DFT results

1. triclinic Cr2F8W (space group P-1, #2): HSE06 electronic part of the relative permittivity (εel) 2.59, n 1.61, n_max − n_min 0.066, below-gap reflectance 0.055, electronic part of the polarisability (αel) 11.8 Å³ per formula unit
2. monoclinic BaO6Se2Zn (space group P21/c, #14): HSE06 electronic part of the relative permittivity (εel) 3.01, n 1.74, n_max − n_min 0.052, below-gap reflectance 0.072, electronic part of the polarisability (αel) 15.7 Å³ per formula unit
3. tetragonal As4CdMgSi2 (space group I-4, #82): r²SCAN electronic part of the relative permittivity (εel) 9.95, vibrational part of the static dielectric constant 2.24, n 3.15, n_max − n_min 0.012, below-gap reflectance 0.269, electronic part of the polarisability (αel) 33.8 Å³ per formula unit
4. monoclinic Mg3O12Si4 (space group Cc, #9): HSE06 electronic part of the relative permittivity (εel) 2.39, n 1.55, n_max − n_min 0.038, below-gap reflectance 0.046, electronic part of the polarisability (αel) 17.3 Å³ per formula unit
5. tetragonal CuFSSr (space group P4/nmm, #129): r²SCAN electronic part of the relative permittivity (εel) 4.90, vibrational part of the static dielectric constant 7.64, n 2.21, n_max − n_min 0.339, below-gap reflectance 0.142, electronic part of the polarisability (αel) 9.05 Å³ per formula unit
6. delta-Lu6O12U: r²SCAN electronic part of the relative permittivity (εel) 4.32, vibrational part of the static dielectric constant 11.0, n 2.08, n_max − n_min 0.050, below-gap reflectance 0.123, electronic part of the polarisability (αel) 31.8 Å³ per formula unit
7. orthorhombic Gd2O6W (space group P212121, #19): HSE06, on the structure from r²SCAN electronic part of the relative permittivity (εel) 4.17
8. ε-lutetium sulfide: HSE06 electronic part of the relative permittivity (εel) 5.45, n 2.33, n_max − n_min 0.010, below-gap reflectance 0.160, electronic part of the polarisability (αel) 16.9 Å³ per formula unit
9. Na3AlH6 (space group Fm-3m): r²SCAN (remark: has imaginary modes) electronic part of the relative permittivity (εel) 3.01, n 1.73, n_max − n_min 0.000, below-gap reflectance 0.072, electronic part of the polarisability (αel) 10.9 Å³ per formula unit, ωLO,max 1619 cm-1
10. orthorhombic MgO3V (space group Cmcm, #63): HSE06 electronic part of the relative permittivity (εel) 2.99, n 1.73, n_max − n_min 0.147, below-gap reflectance 0.071, electronic part of the polarisability (αel) 6.61 Å³ per formula unit
11. CsMo2O2(PO4)(P2O7) (space group P2/c): r²SCAN+U and HSE06 electronic part of the relative permittivity (εel) 2.88, vibrational part of the static dielectric constant 7.29, n 1.70, n_max − n_min 0.095, below-gap reflectance 0.067, electronic part of the polarisability (αel) 26.5 Å³ per formula unit
12. monoclinic K2O19Si8Zn2 (space group C2, #5): r²SCAN electronic part of the relative permittivity (εel) 2.48, vibrational part of the static dielectric constant 3.26, n 1.57, n_max − n_min 0.010, below-gap reflectance 0.050, electronic part of the polarisability (αel) 32.8 Å³ per formula unit
13. triclinic GaInS3SeZn (space group P1, #1): HSE06 electronic part of the relative permittivity (εel) 5.47, n 2.34, n_max − n_min 0.029, below-gap reflectance 0.161, electronic part of the polarisability (αel) 23.6 Å³ per formula unit
14. perovskite LaNO2Zr: r²SCAN electronic part of the relative permittivity (εel) 6.27, vibrational part of the static dielectric constant 62.2, n 2.50, n_max − n_min 0.219, below-gap reflectance 0.184, electronic part of the polarisability (αel) 10.7 Å³ per formula unit
15. monoclinic AgF5Fe (space group C2/c, #15): HSE06 electronic part of the relative permittivity (εel) 2.95, n 1.72, n_max − n_min 0.342, below-gap reflectance 0.070, electronic part of the polarisability (αel) 9.32 Å³ per formula unit
16. monoclinic Rb2S3Si (space group C2/m, #12): HSE06 electronic part of the relative permittivity (εel) 3.25, n 1.80, n_max − n_min 0.118, below-gap reflectance 0.082, electronic part of the polarisability (αel) 17.8 Å³ per formula unit
17. orthorhombic tin monoxide (space group P212121, #19): r²SCAN electronic part of the relative permittivity (εel) 7.21, vibrational part of the static dielectric constant 5.54, n 2.69, n_max − n_min 0.446, below-gap reflectance 0.209, electronic part of the polarisability (αel) 6.33 Å³ per formula unit [measured: SnO (P4/nmm): refractive index 2.78 (at 589 nm)]
18. YScO3 (space group Pnma): HSE06 electronic part of the relative permittivity (εel) 4.07, frequency of the lowest-lying optic mode at the zone centre 97 cm-1, maximum phonon frequency ω_max at Γ (with NAC) 715 cm-1
19. tetragonal AsCa4NSe (space group I4mm, #107): r²SCAN electronic part of the relative permittivity (εel) 6.47, vibrational part of the static dielectric constant 16.2, n 2.54, n_max − n_min 0.094, below-gap reflectance 0.190, electronic part of the polarisability (αel) 25.1 Å³ per formula unit
20. orthorhombic Li2O7SrTa2 (space group Cmcm, #63): HSE06 electronic part of the relative permittivity (εel) 3.99, n 2.00, n_max − n_min 0.059, below-gap reflectance 0.111, electronic part of the polarisability (αel) 16.8 Å³ per formula unit
21. orthorhombic InNbO8Te2 (space group Pca21, #29): r²SCAN electronic part of the relative permittivity (εel) 4.86, vibrational part of the static dielectric constant 31.4, n 2.20, n_max − n_min 0.111, below-gap reflectance 0.141, electronic part of the polarisability (αel) 21.6 Å³ per formula unit
22. cubic perovskite cesium manganese chloride: HSE06 electronic part of the relative permittivity (εel) 3.15, n 1.78, n_max − n_min 0.000, below-gap reflectance 0.078, electronic part of the polarisability (αel) 13.2 Å³ per formula unit [measured: CsMnCl3 (I, R-3m): refractive index 1.693 (at 629 nm, in the basal plane)]
23. rhombohedral perovskite CuLaO3: HSE06 electronic part of the relative permittivity (εel) 10.3, n 3.20, n_max − n_min 0.090, below-gap reflectance 0.275, electronic part of the polarisability (αel) 10.4 Å³ per formula unit
24. Ba2CuTeO6 (space group I4/mmm): r²SCAN and HSE06 electronic part of the relative permittivity (εel) 4.20, vibrational part of the static dielectric constant 12.6, n 2.05, n_max − n_min 0.104, below-gap reflectance 0.119, electronic part of the polarisability (αel) 16.8 Å³ per formula unit
25. In2TeO6 (space group P321): r²SCAN electronic part of the relative permittivity (εel) 4.01, vibrational part of the static dielectric constant 7.43, n 2.00, n_max − n_min 0.050, below-gap reflectance 0.112, electronic part of the polarisability (αel) 13.3 Å³ per formula unit
26. tetragonal Mg4MnSTe4 (space group I-4, #82): r²SCAN+rVV10 and HSE06 electronic part of the relative permittivity (εel) 5.01, vibrational part of the static dielectric constant 2.35, n 2.24, n_max − n_min 0.002, below-gap reflectance 0.146, electronic part of the polarisability (αel) 41.6 Å³ per formula unit
27. RbDyS2 (space group R-3m): HSE06 electronic part of the relative permittivity (εel) 4.37, n 2.09, n_max − n_min 0.192, below-gap reflectance 0.124, electronic part of the polarisability (αel) 13.6 Å³ per formula unit
28. Mg2Ni3O8 (space group C2/m): HSE06 electronic part of the relative permittivity (εel) 6.48, n 2.55, n_max − n_min 0.705, below-gap reflectance 0.190, electronic part of the polarisability (αel) 19.3 Å³ per formula unit
29. tetragonal Ag2As2Si (space group I-42d, #122): r²SCAN (remark: has imaginary modes) electronic part of the relative permittivity (εel) 14.0, n 3.74, n_max − n_min 0.115, below-gap reflectance 0.334, electronic part of the polarisability (αel) 20.0 Å³ per formula unit, ωLO,max 424 cm-1
30. Y4MgV3O12 (space group P-1): HSE06 electronic part of the relative permittivity (εel) 4.55, n 2.13, n_max − n_min 0.065, below-gap reflectance 0.131, electronic part of the polarisability (αel) 28.9 Å³ per formula unit
31. orthorhombic GaK2NaP2 (space group Ibam, #72): HSE06 electronic part of the relative permittivity (εel) 5.64, n 2.37, n_max − n_min 0.348, below-gap reflectance 0.166, electronic part of the polarisability (αel) 21.7 Å³ per formula unit
32. triclinic B2O16PdS4 (space group P-1, #2): r²SCAN and r²SCAN+rVV10 electronic part of the relative permittivity (εel) 2.69, vibrational part of the static dielectric constant 1.88, n 1.64, n_max − n_min 0.178, below-gap reflectance 0.059, electronic part of the polarisability (αel) 24.1 Å³ per formula unit